Computed values

monoclinic Sr2ZrTiO6 (C2/m)
functional: PBEsol
computed bandgap energy: 2.62 eV